| crystal | space group | method | result |
|---|---|---|---|
| scandium indium nitride ScInN₂ | Pmmn, #59 | DFT (PBE) | cell volume 99.31 Å³; number of formula units Z 2; volume per atom 12.41 Å³ |
| Ba-Au-Zn-Ga compound BaAuZn₂Ga | I4mm, #107 | DFT (PBEsol) | unit cell volume 215.2 Å³; number of atoms in the cell 10 |
| palladium vanadium sulfide Pd₃V₂S₈ | P3̄m1, #164 | HSE06+D3(BJ) | unit-cell volume 276.0 Å³; number of formula units Z 1 |
| calcium manganese beryllium arsenide CaMnBeAs₂ | P3m1, #156 | r2SCAN meta-GGA | volume of the conventional unit cell 98.60 Å³; number of atoms in the cell 5 |
| lead bismuth zirconium oxide Pb₇BiZr₈O₂₄ | P1, #1 | B3LYP | volume of the unit cell 603.6 Å³; number of formula units Z 1 |
| CoN2O2F4 | P-1 | r2SCAN+U+rVV10 | unit cell volume (18 atoms) 216.5 Å³; volume per atom 12.03 Å³ |
| EuY₂O₄I | P4/mmm, #123 | MACE-MPA-0 (machine-learned potential) | volume of the conventional unit cell (Z = 1) 149.7 Å³ |
| lead tin selenide Pb₃SnSe₄ | P4/mmm, #123 | HSE06 hybrid DFT | unit cell volume (Z = 1) 231.0 Å³; volume per atom 28.88 Å³ |